Simulation summary

## ZnY2Pd3 [P4/mmm], +1% biaxial strain in the (001) plane
r2SCAN results
remark: doubtful: the k-mesh, or the interpolation on it, may be too coarse
unit-cell edge length a: 3.467 Å
unit-cell parameter c: 9.582 Å
mean nearest-neighbour (NN) spacing: 2.857 Å
shortest Pd–neighbor distance in the first coordination shell: 2.686 Å
first-shell Pd bond distance (max.): 3.013 Å
ε<sub>zz</sub> (z normal to the (001) plane): -0.717 %

## Hf8NiCu3 [P4/mmm]
PBEsol results
mean density of states in a window of roughly ±0.4 eV centred on E<sub>F</sub>: 0.612 states/eV per atom

## ZnLuIn [P-62m], lattice fixed to that of MgLuZn
SevenNet-l3i5 (machine-learned potential) results
lowest optical-branch frequency at the BZ center (negative for an imaginary mode): 55.45 1/cm

## Mo<sub>3</sub>W<sub>3</sub>B<sub>4</sub> [Amm2]
r2SCAN results
stiffness coefficient c<sub>11</sub>: 543 GPa
stiffness coefficient c<sub>12</sub>: 219 GPa
stiffness coefficient c<sub>13</sub>: 222 GPa
stiffness coefficient c<sub>22</sub>: 557 GPa
stiffness coefficient c<sub>23</sub>: 230 GPa
stiffness coefficient c<sub>33</sub>: 549 GPa

## Pd<sub>3</sub>Y [I4/mmm]
r2SCAN results
reflectance (λ = 450 nm): 51 %
reflectance (λ = 550 nm): 50 %
reflectance (λ = 633 nm): 49 %
reflectance (λ = 650 nm): 48 %

## C<sub>5</sub>H<sub>5</sub>NSe<sub>3</sub> [P-1], lattice fixed to that of C<sub>5</sub>H<sub>5</sub>NTe<sub>3</sub>
r2SCAN+D3(BJ) results
lowest optical-branch frequency at the BZ center (negative for an imaginary mode): 27.06 1/cm

## Pt<sub>5</sub>B<sub>2</sub> [C2/c], (100) surface plane
r2SCAN results
surface energy per unit area: 1.39 J/m^2

## Ga<sub>2</sub>Ag [P-3m1]
r2SCAN results
modulus of rigidity: 25.2 GPa
elastic modulus: 68.2 GPa
Poisson's ratio (μ): 0.36
mass per unit volume: 7.97 g/cm^3
K: 76.4 GPa
elastic anisotropy index Aᵁ: 1.9